DFT (r2SCAN) run on K2TaSbO6 (space group Fm-3m) finished: hydrogenic donor ionization energy E_D = 17.06 meV, orbit radius of a donor electron in the hydrogenic model = 21.9 Å, effective static dielectric constant seen by a point charge = 19.2